Simulation summary

According to r²SCAN, tetragonal Zn9Ir2Ca in I41/amd has a magnetic moment per formula unit of 0.00 μB.
At the GGA-PBEsol level, YGa2 in P6/mmm shows a magnetic moment per formula unit of 0.00 μB.
According to GGA-PBEsol, Cs2NaMnClF5 in I4mm (remark: another spin order may be lower) has a magnetic moment per formula unit of 4.0 μB.
At the r2SCAN+U level, SrNi2V2O8 in I41cd shows a magnetic moment per formula unit of 0.00 μB.
According to HSEsol, tetragonal SrLi2P2 in I4/mmm has a magnetic moment per formula unit of 0.00 μB.
According to r2SCAN+U, rhombohedral MnSiB2O6 in R-3 has a magnetic moment per formula unit of 0.00 μB.
According to r²SCAN, tetragonal PtCo4V2GeSi4 in I4mm (remark: another spin order may be lower) has a magnetic moment per formula unit of 3.14 μB.
At the r2SCAN+rVV10 level, cubic spinel zinc aluminum sulfide shows a magnetic moment per formula unit of 0.00 μB.